formula; space group; functional; result
Mg2Rh9Zn; P4/mmm; r²SCAN; "unscreened free-electron (Drude) plasma energy 5.26 eV; minimum unscreened plasma energy over polarizations 5.05 eV; lowest volume plasmon energy E_p 20.23 eV; localized surface plasmon resonance quality factor −ε_1/ε_2 at 633 nm 1.1; total solar absorptance of an opaque surface 23 %; light transmittance τ_v of a 10 nm layer 17 %"
La4Pd2Ag5; P2/m; r²SCAN; "unscreened free-electron (Drude) plasma energy 3.01 eV; minimum unscreened plasma energy over polarizations 2.70 eV; lowest volume plasmon energy E_p 10.20 eV; localized surface plasmon resonance quality factor −ε_1/ε_2 at 633 nm 0.46; total solar absorptance of an opaque surface 41 %; light transmittance τ_v of a 10 nm layer 40 %"
Zr2Pd2Cu; P4/mbm; r²SCAN; "unscreened free-electron (Drude) plasma energy 3.86 eV; minimum unscreened plasma energy over polarizations 3.61 eV; lowest volume plasmon energy E_p 12.55 eV; total solar absorptance of an opaque surface 43 %; light transmittance τ_v of a 10 nm layer 25 %; spectral width of the indefinite-permittivity range 0.00 eV"
Pt2Ga3; P-3m1; r²SCAN; "unscreened free-electron (Drude) plasma energy 5.41 eV; minimum unscreened plasma energy over polarizations 4.09 eV; total solar absorptance of an opaque surface 44 %; light transmittance τ_v of a 10 nm layer 22 %; average imaginary part of the interband relative permittivity (800–2500 nm) 20"
Pd2AlSn; P4/mmm; r²SCAN; "unscreened free-electron (Drude) plasma energy 6.28 eV; minimum unscreened plasma energy over polarizations 4.80 eV; lowest volume plasmon energy E_p 16.58 eV; localized surface plasmon resonance quality factor −ε_1/ε_2 at 633 nm 0.50; total solar absorptance of an opaque surface 33 %; light transmittance τ_v of a 10 nm layer 25 %"
MgPd6Te2; P-62m; r²SCAN; "unscreened free-electron (Drude) plasma energy 3.61 eV; minimum unscreened plasma energy over polarizations 3.37 eV; lowest volume plasmon energy E_p 18.20 eV; total solar absorptance of an opaque surface 42 %; light transmittance τ_v of a 10 nm layer 21 %; spectral width of the indefinite-permittivity range 0.00 eV"
Ca3Ga9Al2; Immm; r²SCAN; "unscreened free-electron (Drude) plasma energy 5.33 eV; minimum unscreened plasma energy over polarizations 4.93 eV; lowest volume plasmon energy E_p 13.60 eV; localized surface plasmon resonance quality factor −ε_1/ε_2 at 633 nm 0.08; total solar absorptance of an opaque surface 32 %; light transmittance τ_v of a 10 nm layer 14 %"
Sc3MnGa2; Cmmm; r²SCAN; "unscreened free-electron (Drude) plasma energy 4.12 eV; minimum unscreened plasma energy over polarizations 3.93 eV; lowest volume plasmon energy E_p 14.08 eV; total solar absorptance of an opaque surface 48 %; light transmittance τ_v of a 10 nm layer 26 %; spectral width of the indefinite-permittivity range 0.00 eV"
TaO; Pm-3m; r²SCAN; "unscreened free-electron (Drude) plasma energy 5.37 eV; lowest volume plasmon energy E_p 13.42 eV; total solar absorptance of an opaque surface 44 %; light transmittance τ_v of a 10 nm layer 28 %; average imaginary part of the interband relative permittivity (800–2500 nm) 18"
NiRh2Zn3; P-3m1; r²SCAN; "unscreened free-electron (Drude) plasma energy 5.57 eV; minimum unscreened plasma energy over polarizations 5.15 eV; lowest volume plasmon energy E_p 13.82 eV; localized surface plasmon resonance quality factor −ε_1/ε_2 at 633 nm 0.18; total solar absorptance of an opaque surface 38 %; light transmittance τ_v of a 10 nm layer 26 %"
LaNb2N4; Cmcm; r²SCAN; "unscreened free-electron (Drude) plasma energy 2.67 eV; minimum unscreened plasma energy over polarizations 1.21 eV; lowest volume plasmon energy E_p 13.65 eV; interband transition threshold 0.44 eV; total solar absorptance of an opaque surface 62 %; light transmittance τ_v of a 10 nm layer 39 %"
YPt2O4; I4_1/a; r²SCAN; "unscreened free-electron (Drude) plasma energy 3.61 eV; minimum unscreened plasma energy over polarizations 0.29 eV; lowest volume plasmon energy E_p 2.00 eV; width Δ(ħω) of the transparency band above the plasmon 0.00 eV; total solar absorptance of an opaque surface 60 %; light transmittance τ_v of a 10 nm layer 86 %"
TiNbMoZn; P4mm; r²SCAN; "unscreened free-electron (Drude) plasma energy 4.11 eV; minimum unscreened plasma energy over polarizations 3.93 eV; lowest volume plasmon energy E_p 15.56 eV; total solar absorptance of an opaque surface 41 %; light transmittance τ_v of a 10 nm layer 18 %; spectral width of the indefinite-permittivity range 0.00 eV"
Pd3Ag4; C2/m; r²SCAN; "unscreened free-electron (Drude) plasma energy 6.00 eV; minimum unscreened plasma energy over polarizations 5.50 eV; localized surface plasmon resonance quality factor −ε_1/ε_2 at 633 nm 0.51; total solar absorptance of an opaque surface 34 %; light transmittance τ_v of a 10 nm layer 30 %; spectral width of the indefinite-permittivity range 0.00 eV"
B2 TmMg; -; r²SCAN; "unscreened free-electron (Drude) plasma energy 4.59 eV; lowest volume plasmon energy E_p 12.05 eV; localized surface plasmon resonance quality factor −ε_1/ε_2 at 633 nm 0.27; total solar absorptance of an opaque surface 42 %; light transmittance τ_v of a 10 nm layer 30 %; average imaginary part of the interband relative permittivity (800–2500 nm) 19"
Hf6RuSn2; P-62m; r²SCAN; "unscreened free-electron (Drude) plasma energy 3.85 eV; minimum unscreened plasma energy over polarizations 1.97 eV; lowest volume plasmon energy E_p 17.28 eV; total solar absorptance of an opaque surface 45 %; light transmittance τ_v of a 10 nm layer 25 %; spectral width of the indefinite-permittivity range 0.00 eV"
ZrTaPd4; Cmmm; r²SCAN; "unscreened free-electron (Drude) plasma energy 4.25 eV; minimum unscreened plasma energy over polarizations 3.81 eV; lowest volume plasmon energy E_p 11.21 eV; total solar absorptance of an opaque surface 52 %; light transmittance τ_v of a 10 nm layer 27 %; spectral width of the indefinite-permittivity range 0.00 eV"
Ti2Te; Cmcm; r²SCAN; "unscreened free-electron (Drude) plasma energy 3.24 eV; minimum unscreened plasma energy over polarizations 3.01 eV; lowest volume plasmon energy E_p 18.86 eV; total solar absorptance of an opaque surface 44 %; light transmittance τ_v of a 10 nm layer 22 %; spectral width of the indefinite-permittivity range 0.00 eV"
Ni2GaAl2; P-3m1; r²SCAN; "unscreened free-electron (Drude) plasma energy 5.45 eV; minimum unscreened plasma energy over polarizations 4.24 eV; lowest volume plasmon energy E_p 17.11 eV; total solar absorptance of an opaque surface 46 %; light transmittance τ_v of a 10 nm layer 31 %; spectral width of the indefinite-permittivity range 0.00 eV"
MgPdPt2B; P4/mmm; r²SCAN; "unscreened free-electron (Drude) plasma energy 4.33 eV; minimum unscreened plasma energy over polarizations 4.20 eV; lowest volume plasmon energy E_p 15.14 eV; total solar absorptance of an opaque surface 44 %; light transmittance τ_v of a 10 nm layer 20 %; spectral width of the indefinite-permittivity range 0.00 eV"
Mg6PdIn2; P-62m; r²SCAN; "unscreened free-electron (Drude) plasma energy 5.51 eV; minimum unscreened plasma energy over polarizations 5.26 eV; lowest volume plasmon energy E_p 11.32 eV; localized surface plasmon resonance quality factor −ε_1/ε_2 at 633 nm 1.1; total solar absorptance of an opaque surface 22 %; light transmittance τ_v of a 10 nm layer 18 %"
Li3AuHg2In3; P-62m; r²SCAN; "unscreened free-electron (Drude) plasma energy 5.45 eV; minimum unscreened plasma energy over polarizations 5.32 eV; lowest volume plasmon energy E_p 10.15 eV; localized surface plasmon resonance quality factor −ε_1/ε_2 at 633 nm 0.40; total solar absorptance of an opaque surface 31 %; light transmittance τ_v of a 10 nm layer 18 %"
Eu2Ir2GeC; Immm; r²SCAN; "unscreened free-electron (Drude) plasma energy 3.28 eV; minimum unscreened plasma energy over polarizations 1.12 eV; lowest volume plasmon energy E_p 12.53 eV; localized surface plasmon resonance quality factor −ε_1/ε_2 at 633 nm 0.30; total solar absorptance of an opaque surface 51 %; light transmittance τ_v of a 10 nm layer 50 %"
Ba4BiOTe; Cmcm; r2SCAN+rVV10; "unscreened free-electron (Drude) plasma energy 2.00 eV; minimum unscreened plasma energy over polarizations 1.31 eV; lowest volume plasmon energy E_p 1.21 eV; width Δ(ħω) of the transparency band above the plasmon 0.00 eV; total solar absorptance of an opaque surface 74 %; light transmittance τ_v of a 10 nm layer 58 %"